According to r2SCAN+rVV10, BaRh2Bi2 intermetallic (P2_1/m, monoclinic) has a shear modulus of 24.5 GPa, a Young's modulus of 67.3 GPa, a Poisson ratio of 0.37, a density of 10.2 g/cm³, a hydrostatic bulk modulus of 86.4 GPa and a universal anisotropy index of 0.78. At the r2SCAN+rVV10 level, SnGe2As3 (C2/m, monoclinic) shows a shear modulus of 22.0 GPa, a Young's modulus of 53.9 GPa, a Poisson ratio of 0.23, a density of 5.38 g/cm³, a hydrostatic bulk modulus of 23.3 GPa and a universal anisotropy index of 4.3.